TlBSe4 [C2/c] was studied in r²SCAN+rVV10, where its unit cell volume (Z = 4) equals 626.4 Å³.
TiWGe2Si2 [C2] was studied in DFT-PBEsol, where its unit cell volume equals 172.7 Å³ and its number of atoms in the cell equals 12.
Mg2SbO3(OH)3 [Cm] was studied in r²SCAN+rVV10, where its unit cell volume equals 227.8 Å³ and its number of atoms in the cell equals 24.
Within r²SCAN+rVV10, CsCeHg2Br8 [P-1] is found to have a unit cell volume of 433.2 Å³ and a number of formula units Z of 1.